Computed values

Fe₅Si₂V (P4/mmm, no. 123); r2SCAN meta-GGA; unit cell volume (Z = 1): 88.72 Å³
CaHI (calcium hydride iodide) (P4/nmm, no. 129); r2SCAN+rVV10; unit cell volume (6 atoms): 140.9 Å³; volume per atom: 23.48 Å³
Nb15Al3Sn2 (P2/m); r2SCAN meta-GGA; unit cell volume: 1083 Å³; number of atoms in the cell: 60
BaO₄PtTl₂ (I4̄m2, no. 119); r2SCAN meta-GGA; unit cell volume (Z = 2): 283.3 Å³
β-tritin tetranitride; DFT (PBE); unit cell volume (14 atoms): 240.2 Å³
Ge₄SSe₂Te (Cmmm, no. 65); r2SCAN meta-GGA; unit cell volume (16 atoms): 361.6 Å³
CoErSb₂ (Cmcm, no. 63); DFT (PBE); unit cell volume (32 atoms): 696.6 Å³
CaDy3CrMn3B16 (Pm); r2SCAN meta-GGA; unit cell volume: 232.6 Å³; number of atoms in the cell: 24
MgTe (magnesium telluride) (P6₃mc, no. 186); DFT (PBEsol); unit cell volume: 267.3 Å³; number of atoms in the cell: 8
BiSb₃ (R3̄m, no. 166); SOGGA; unit cell volume (hexagonal axes): 734.4 Å³; number of formula units Z: 6; volume per atom: 30.60 Å³
CP₂Ta₃ (R32, no. 155); DFT (PBEsol); unit cell volume (hexagonal axes): 255.1 Å³; number of atoms in the cell: 18
K₂NbS₆Ta (P4/mmm, no. 123); WC; unit cell volume: 224.1 Å³; number of formula units Z: 1
AgAuF₆ (R3̄, no. 148); DFT-LDA; unit cell volume (hexagonal axes): 358.0 Å³; number of atoms in the cell: 24; volume per atom: 14.92 Å³
Te₂TlY (I4/mcm, no. 140); r2SCAN meta-GGA; unit cell volume: 577.8 Å³; number of formula units Z: 4
Ag₈Ge₄Hg₃PdS₈Te₈ (C2, no. 5); r2SCAN+rVV10; unit cell volume (64 atoms): 1671 Å³
ordered MgTe₀.₇₅Se₀.₂₅ (P4̄3m, no. 215); r2SCAN+rVV10; unit cell volume: 251.1 Å³; number of atoms in the cell: 8
VCu3 (Pm-3m); r2SCAN meta-GGA; unit cell volume (4 atoms): 50.36 Å³
MoRu₂W₃ (P4/mmm, no. 123); SCAN; unit cell volume: 88.90 Å³; number of formula units Z: 1
Ga₂N₄TiZn (Pmn2₁, no. 31); r2SCAN meta-GGA; unit cell volume: 187.0 Å³; number of atoms in the cell: 16
F₆HfLiNa (P3̄1c, no. 163); r2SCAN meta-GGA; unit cell volume: 234.7 Å³; number of formula units Z: 2
La6Zn5Si (Cmmm); r2SCAN meta-GGA; unit cell volume (24 atoms): 631.7 Å³; volume per atom: 26.32 Å³
FeAsS (iron arsenide sulfide) (P2₁/c, no. 14); PET-OMat-S (machine-learned potential); unit cell volume: 173.8 Å³; number of formula units Z: 4; volume per atom: 14.48 Å³
BCo₂GeHf (I4mm, no. 107); PET-OMat-S (machine-learned potential); unit cell volume: 122.5 Å³; number of atoms in the cell: 10
CdPtH6 (R-3); HSE06 hybrid DFT; unit cell volume (hexagonal axes, 24 atoms): 227.2 Å³